DFT results

Within r2SCAN+rVV10, SnK2AsO (space group P21/m, monoclinic) is found to have a Sn–O nearest-neighbor distance of 2.00 Å, a K–O nearest-neighbor distance of 2.56 Å and a Sn–As nearest-neighbor distance of 2.74 Å. Within r2SCAN meta-GGA, ordered Hf0.5Ti0.5NiW (space group Imm2, orthorhombic) is found to have a mean atomic volume of 15.3 A^3/atom. Within r2SCAN+rVV10, Ba3PbUS6 (space group R-3c) is found to have an average net Bader charge per Ba atom of 1.50 e, an average net Bader charge per Pb atom of 1.03 e, an average net Bader charge per U atom of 2.06 e and an average net Bader charge per S atom of -1.26 e. Within optB86b-vdW, Pb3B3O10N (space group Pnma, orthorhombic) is found to have a calculated band-gap energy of 3.01 eV. Within AM05, ordered Zr0.5Ti0.5MoMgC (space group P3m1, trigonal) (1/1 SL) (remark: doubtful: it includes the strain energy of another functional's geometry) is found to have a ΔE_f of -0.28 eV atom⁻¹. Within r2SCAN+rVV10, orthorhombic Ca2SnO4 (010) with an orthorhombic CuTe (001) overlayer is found to have a smallest cross-interface atomic separation of 3.23 Å and an interfacial dipole of -0.942 eV. InZnNiZr (space group F-43m, cubic) was studied in r2SCAN meta-GGA, where its B_0 equals 129 GPa. The (111) facet of vasilite (Pd16S7) (top layer S, then 3 Pd) was studied in r2SCAN meta-GGA, where its electron work function equals 5.43 eV. ScPt3Si2 (space group C2/m) was studied in r2SCAN meta-GGA, where its mean atomic volume equals 16.0 A^3/atom. A magnesium vacancy in GaMgF5 (space group C2221, orthorhombic) (in the growth limit that most favours this defect) was studied in r2SCAN with HSE06 band edges, where its E_form at the VBM (q = 0) equals 4.38 eV and its E_form at the VBM (q = -2) equals 9.51 eV. Within r2SCAN meta-GGA, Bi3In3Na2 (space group P3m1, trigonal) is found to have a density of 6.44 g/cm^3, an energy relative to competing phases of 17 meV/atom, a cohesive energy (E_coh) of 2.26 eV atom⁻¹ and an electronic density of states at the Fermi level N(E_F) of 0.08 per eV per atom. Ag15Hg2Al15O32 (space group R-3m) was studied in r2SCAN meta-GGA, where its net magnetization equals 0.00 μ_B/atom. Within r2SCAN+rVV10, MoSeS (molybdenum sulfoselenide) (space group P-3m1, trigonal) is found to have a mean atomic volume of 19.5 A^3/atom. Al3Ni2La2 (space group C2/m, monoclinic) was studied in r2SCAN meta-GGA, where its average net Bader charge per La atom equals 1.17 e, its average net Bader charge per Ni atom equals -2.22 e and its average net Bader charge per Al atom equals 0.70 e. GaCuSeS(010) (space group Cc, monoclinic) (top layer Cu, then GaSeS, from the bulk band edges) was studied in HSE06 hybrid DFT, where its surface IP equals 5.81 eV. Within r2SCAN+rVV10, SnIn2O5 (space group Cc, monoclinic) is found to have a calculated band-gap energy of 1.84 eV. AgSeO4 (space group Pnma, orthorhombic) was studied in r2SCAN shifted to the HSE06 gap, where its calculated absorption threshold measured from the band-gap energy equals 0.11 eV, its direct absorption edge (α = 10 μm⁻¹) equals 2.19 eV, its α_direct at λ = 589 nm equals 0.00 per μm and its ideal solar cell efficiency for a 0.5 μm thick absorber with direct absorption only equals 18.7 %. Within r2SCAN meta-GGA, ZnLa3Si2 (space group Pnma, orthorhombic) is found to have a ρλ along the worst axis of 116 ×10⁻¹⁶ Ω m² and a spin polarisation of the current of 68 %. Within an estimate of Ce³⁺'s light (r2SCAN+U ΔSCF and a learned potential's force constants, scaled to measurement), AlMgLaSiN4 (space group P31, trigonal) is found to have an estimated E_em (Ce³⁺, 5d→4f) of 2.01 eV. Sc2InSe4 (space group Cmcm) was studied in r2SCAN meta-GGA, where its luminous transmittance T_lum for a 10 nm thin film equals 45 %, its hyperbolic bandwidth equals 0.22 eV and its mean imaginary dielectric constant ε₂ due to interband transitions at wavelengths of 800 to 2500 nm equals 3.1. Bi5Gd3O12 (space group I-43m, cubic) was studied in r2SCAN and HSE06, where its largest longitudinal component of the piezoelectric stress tensor in any direction equals 0.23 C/m2, its highest longitudinal piezoelectric charge constant d equals 3.3 pC/N, its largest shear piezoelectric modulus d equals 5.7 pC/N, its hydrostatic piezoelectric strain coefficient (magnitude) equals 0.0 pC/N, its piezoelectric voltage constant g_33 maximized over crystal orientation equals 20.0 mV m/N and its largest electromechanical coupling k_t² equals 0.3 %. MgInTiCl6 (space group Cc) was studied in r2SCAN+U+rVV10 shifted to the HSE06 gap, where its real part of the refractive index at 589 nm with the electric field 4° off the a axis equals 1.94, its refractive index for 589 nm light polarised parallel to the b-axis equals 1.95 and its n (λ = 589 nm, E nearly ⊥ ab) equals 2.01. Within r2SCAN with HSE06's shift, melt-quenched amorphous SiC:H (34 at.% Si, 34 at.% C and 32 at.% H, 2.197 g/cm3) (remark: a learned potential made the glass; this method failed a lab check: refractive index) is found to have a n (λ = 633 nm) of 2.334. Al3Ga2Y2As7 (space group R3m, rhombohedral) was studied in r2SCAN+D3(BJ), where its direction-averaged hole mass m_h (harmonic mean) equals 0.297 m₀. MgHfIrAl (space group F-43m) was studied in DFT (PBEsol), where its static k value equals 35.6. Within r2SCAN meta-GGA, Ni7Ir2Cu2 (space group P-1) is found to have a ρλ along the worst axis of 15.9 ×10⁻¹⁶ Ω m² and a spin polarisation of the current of 46 %. Within r2SCAN meta-GGA, Mg5Y6Sb (space group Cmmm, orthorhombic) is found to have a mean atomic volume of 27.1 A^3/atom. Within r2SCAN with HSE06 band edges, a selenium vacancy in Zn3Se2S (space group Cc, monoclinic) (on the 4a site, fractional coordinates 0.38, 0.25, 0.63) (remark: further charges may be stable) is found to have a ZPL energy for electron capture by the +1 charge state of 1.68 eV, a relaxation energy E_rel (electron capture, initial charge +1) of 1.17 eV, an average phonon energy ⟨ħω⟩ for electron trapping at a defect of charge +1 of 12 meV, a Huang–Rhys factor S (lower bound, electron capture, q = +1) of 97.5 and a classical electron capture barrier for charge state +1 of 0.05 eV. Within r2SCAN+U+rVV10, VMgKBr6 (space group C2/c, monoclinic) is found to have a net magnetization of 0.22 μ_B/atom. Within r2SCAN meta-GGA, In3RhMgBa (space group Pmma, orthorhombic) is found to have a reflectivity for light of wavelength 450 nm of 52 %, a reflectivity for light of wavelength 550 nm of 54 %, a reflectivity for light of wavelength 633 nm of 58 % and a reflectivity for light of wavelength 650 nm of 57 %. Within r2SCAN+rVV10, CuSBr (space group P-3m1, trigonal) is found to have an interband ε_2 at 3 eV of 1.6 and an interband ε_2 at 5 eV of 3.4. Rh5FeY2B2 (space group P4/mbm, tetragonal) was studied in r2SCAN meta-GGA, where its Rh–B nearest-neighbor distance equals 2.24 Å, its Fe–Rh nearest-neighbor distance equals 2.68 Å and its Y–B nearest-neighbor distance equals 2.70 Å.